Mg<sub>3</sub>Y<sub>6</sub>Cu<sub>2</sub>Ni (Cmmm, No. 65) was studied in PBEsol, where its cell volume (24 atoms) equals 558.7 Å³ and its volume per atom equals 23.28 Å³. Ti<sub>2</sub>Co<sub>3</sub>Ni<sub>2</sub>Al<sub>3</sub> (P4mm, No. 99) was studied in PET-OMat-S (machine-learned potential), where its cell volume (10 atoms) equals 124.2 Å³. Within PET-OMAD-S (machine-learned potential), SrCa4CdS6 (C2/m) is found to have a cell volume (Z = 2) of 542.4 Å³ and a volume per atom of 22.60 Å³. Within r2SCAN+rVV10, Rb<sub>2</sub>MnTe<sub>2</sub> (Ibam, No. 72) is found to have a cell volume (20 atoms) of 774.8 Å³. Ti2GeC MAX phase (P63/mmc) was studied in HSEsol, where its cell volume equals 102.6 Å³, its number of formula units Z equals 2 and its volume per atom equals 12.82 Å³. Within r²SCAN, Ti<sub>2</sub>AuIn (I4/mmm, No. 139) is found to have a cell volume (8 atoms) of 143.3 Å³. LiZrPdAl (F-43m, No. 216) was studied in PET-OMAD-S (machine-learned potential), where its cell volume equals 251.8 Å³, its number of atoms in the cell equals 16 and its volume per atom equals 15.74 Å³. Within r²SCAN, LiSnBi (R-3m, No. 166) is found to have a cell volume (hexagonal axes, Z = 6) of 500.8 Å³. Within r2SCANh, Ca<sub>2</sub>RuH<sub>4</sub> (I4/mmm, No. 139) is found to have a cell volume of 176.5 Å³ and a number of atoms in the cell of 14. Within r²SCAN, B2 MnZn (Pm-3m, No. 221) is found to have a cell volume (2 atoms) of 28.20 Å³ and a volume per atom of 14.10 Å³. LiGeSbSe<sub>3</sub> (P2<sub>1</sub>/c, No. 14) was studied in r2SCAN+rVV10, where its cell volume (24 atoms) equals 563.5 Å³ and its volume per atom equals 23.48 Å³. Within r2SCAN+U+rVV10, Co<sub>2</sub>Sb<sub>2</sub>O<sub>5</sub> (P2<sub>1</sub>/c, No. 14) is found to have a cell volume of 530.3 Å³ and a number of formula units Z of 4. Within EAM (force field), β-Ti<sub>3</sub>Au (Pm-3n, No. 223) is found to have a cell volume (8 atoms) of 147.2 Å³. Within PBE, MnPt<sub>2</sub>Zn (I4/mmm, No. 139) is found to have a cell volume of 117.2 Å³ and a number of formula units Z of 2. Within r²SCAN, MnRhIr<sub>6</sub> (P4/mmm, No. 123) is found to have a cell volume of 112.1 Å³ and a number of formula units Z of 1. Y2Sn3Si2 (C2/m) was studied in r²SCAN, where its cell volume (Z = 2) equals 328.6 Å³. Within HSE06, Sr2CaLaIr (P4/mmm) is found to have a cell volume of 203.1 Å³ and a number of atoms in the cell of 5. AgTiNbO<sub>5</sub> (C2/m, No. 12) was studied in r²SCAN, where its cell volume equals 869.8 Å³, its number of formula units Z equals 8 and its volume per atom equals 13.59 Å³. Sr<sub>2</sub>Ag<sub>2</sub>AsPO<sub>8</sub> (Amm2, No. 38) was studied in WC, where its cell volume (Z = 2) equals 403.4 Å³. Within SevenNet-l3i5+D3(BJ) (machine-learned potential), Al3B3As4Sb2 (P3m1) is found to have a cell volume of 229.6 Å³ and a number of formula units Z of 1. Within PBE+D3(BJ), H<sub>3</sub>ScO<sub>3</sub> (P2<sub>1</sub>/c, No. 14) is found to have a cell volume (28 atoms) of 252.3 Å³ and a volume per atom of 9.009 Å³. Mg<sub>4</sub>SeTe<sub>3</sub> (I-42m, No. 121) was studied in PBEsol, where its cell volume equals 501.8 Å³ and its number of formula units Z equals 2. Within SevenNet-l3i5 (machine-learned potential), MoN (molybdenum mononitride) (P-62m, No. 189) is found to have a cell volume of 64.83 Å³ and a number of formula units Z of 3. K<sub>3</sub>CuMo<sub>2</sub>O<sub>8</sub> (C2, No. 5) was studied in r²SCAN, where its cell volume equals 474.6 Å³ and its number of atoms in the cell equals 28. NaMnSe<sub>2</sub> (I-4m2, No. 119) was studied in MACE-MPA-0 (machine-learned potential), where its cell volume (Z = 2) equals 192.3 Å³ and its volume per atom equals 24.04 Å³. Within r2SCAN+U+rVV10, PbMnO<sub>3</sub> (lead manganite) (Fd-3m, No. 227) is found to have a cell volume of 981.6 Å³ and a number of atoms in the cell of 80. Nb<sub>4</sub>Zn<sub>3</sub> (P6/mmm, No. 191) was studied in r²SCAN, where its cell volume equals 112.5 Å³ and its number of atoms in the cell equals 7. HfZrCN (P3m1, No. 156) was studied in PBE, where its cell volume equals 49.62 Å³ and its number of atoms in the cell equals 4. Within r2SCAN+rVV10, Sc<sub>8</sub>CoIr (P-1, No. 2) is found to have a cell volume of 210.7 Å³ and a number of formula units Z of 1. TaSi<sub>2</sub> (tantalum disilicide) (I4/mmm, No. 139) was studied in r2SCAN+rVV10, where its cell volume equals 86.82 Å³ and its number of formula units Z equals 2. CaBi2O4 (C2/m) was studied in PBEsol, where its cell volume equals 239.6 Å³ and its number of atoms in the cell equals 14. Within r²SCAN, HfTaNbAu (I4/mmm, No. 139) is found to have a cell volume of 296.6 Å³, a number of atoms in the cell of 16 and a volume per atom of 18.54 Å³.